[SevenNet-0 (machine-learned potential)] orthorhombic barium calcium mercury antimonide BaCaHgSb₂ (Cmc2₁): modulus of rigidity (Hill average) = 11.39 GPa, Hill-averaged Young's modulus = 30.37 GPa, Poisson's ratio ν_H in the Hill approximation = 0.334, polycrystalline longitudinal sound velocity = 2.745 km s⁻¹, transverse wave speed c_T in a polycrystalline solid = 1.372 km s⁻¹, Debye characteristic temperature from elastic data = 141.3 K